1. cubic Cl6 Cs2 Rb1 Ru1 [#225]: HSE06 calculated least direct gap 2.21 eV
2. orthorhombic Ge1 O1 Sr3 [#62]: the study of doping limits (r2SCAN, against HSE06's band edges) n-type doping limit below the conduction-band bottom -0.37 eV
3. junction between In0.1875Al0.4375Ga0.375As0.375Sb0.625 and GaSb, strained to GaSb (110): HSE06 with spin–orbit coupling hole barrier from the first layer into the second -0.360 eV, calculated first layer's gap 0.878 eV, calculated second layer's gap 0.593 eV
4. Rb2CuTaS4 [Fddd], (100) surface, 6.9 Å film: N12 (remark: doubtful: it includes the strain energy of another functional's geometry) surface energy 0.9 J/m2
5. Fe7Pt2Pd5 [P4/mmm]: r2SCAN density of states within about 0.4 eV of the Fermi level 0.614 states/eV per atom, spin polarisation near the Fermi level -57.55 %, largest spin moment on one atom 3.185 μB
6. triclinic La1 O4 Pt1 [#2]: PBEsol lowest optical phonon at the zone centre (negative if imaginary) 37.93 cm⁻¹
7. ScZrN2 [P4/mmm], -0.5% uniaxial strain along [110]: PET-OMAD-S (machine-learned potential) volume 11 Å³/atom
8. tetragonal Fe1 Sm1 Sn1 [#129]: PBEsol volume 23 Å³/atom
9. Fm-3m HoAs(100) on Fddd Sc2Te3(001): r2SCAN+rVV10 (remark: this method failed a lab check: work of separation) work of separation 0.633 J/m²
10. rhombohedral ordered Rb0.5NaLi1.5P [#166]: PET-OMAD-S (machine-learned potential) elastic constant C44 18.57 GPa, Poisson's ratio (Hill average) 0.258, longitudinal speed of sound in a polycrystal 4.367 km/s, transverse speed of sound in a polycrystal 2.495 km/s, elastic Debye temperature 291.3 K
11. NiAu2Sn4 [R-3m]: LDA density of states within about 0.2 eV of the Fermi level 0.463 states/eV per atom
12. Sm2Rh6BC [Fm-3m]: PBEsol (remark: without LO-TO splitting) top optical phonon 619 cm-1
13. orthorhombic ordered W0.5Mo0.5S2 [#38], point defect Mo_W, at the defect's most favorable μ limit: r2SCAN+rVV10 with HSE06 band edges formation energy with Fermi level at valence band top (charge 0) -0.03 eV
14. orthorhombic Au1 Y1 [#63]: PBEsol energy of formation -0.9 eV/atom
15. hexagonal B16 Cu1 Nb7 [#191], spin-unpolarized: r2SCAN energy of formation -0.6 eV/atom
16. hexagonal Cr2P (dichromium phosphide) [#189]: r2SCAN with spin–orbit coupling magnetic anisotropy constant 0.45 MJ/m³, magnetic anisotropy energy 0.056 meV per magnetic atom, magnetic anisotropy field 3.9 T, magnetic hardness parameter 2.58, bound on the energy product 17 kJ/m³, spin magnetisation 0.29 T
17. Fe7Ti3O15 [Cc]: r2SCAN+U calculated Kane energy of the transition across the least direct gap 0.00 eV, calculated height of the onset of absorption above the band gap 0.25 eV, birefringence at 589 nm 0.221, refractive index at 589 nm 2.96
18. ordered inverse spinel magnesium orthotitanate, point defect V_Mg, 4a site at (0, 0.25, 0): r2SCAN with HSE06 band edges emission width at 300 K (electron capture at charge -1) 0.78 eV
19. orthorhombic Cu1 Ga1 Zn3 [#63]: r2SCAN (remark: metallic, and in good metals electrons carry most of the heat) bulk over shear modulus 2.04, longitudinal sound speed 4.46 km/s, transverse sound speed 2.43 km/s, mean sound speed 2.71 km/s, Debye temperature 332 K, minimum lattice thermal conductivity 0.88 W/(m K)
20. dmitryivanovite (monocalcium aluminate): r2SCAN static permittivity 9
21. delafossite copper aluminum oxide [#166], point defect H_i, at the defect's most favorable μ limit: r2SCAN with HSE06 band edges formation energy with Fermi level at valence band top (charge 0) 1.84 eV, formation energy with Fermi level at valence band top (charge -1) 4.30 eV
22. rhombohedral O6 Sc1 Y3 [#148], point defect V_Y: r2SCAN with HSE06 band edges zero phonon line (electron capture at charge -2) 4.15 eV, relaxation energy (electron capture at charge -2) 1.18 eV, mean phonon energy (electron capture at charge -2) 54 meV, lower bound on the Huang Rhys factor (electron capture at charge -2) 21.8, classical barrier to nonradiative capture (electron capture at charge -2) 1.85 eV, emission peak if radiative (electron capture at charge -2) 2.96 eV
23. tetragonal As4 Cd4 Si1 [#114]: r2SCAN+rVV10 shear modulus 19 GPa, Young's modulus 53 GPa
24. cubic Ba1 La2 O4 [#227], point defect V_O, at the defect's most favorable μ limit: r2SCAN with HSE06 band edges (remark: further charges may be stable) formation energy with Fermi level in mid gap -0.86 eV